Calculated properties

Task: estimate the rev-vdW-DF2 result for Ho2Hg (space group Pnma).
Answer: density 11.13 g/cm³, energy above competing phases -43 meV/atom and states at Fermi level 0.38 per eV per atom